Calculated properties

[LDA] TiW2C2 (space group No. 71), lattice parameters set to TiNb2C2 values: mean density of states in a window of roughly ±0.2 eV centred on EF = 0.458 states/eV per atom
[PBEsol+SOC] Rh6IrPt (space group No. 123): theoretical bandgap = 0.0 eV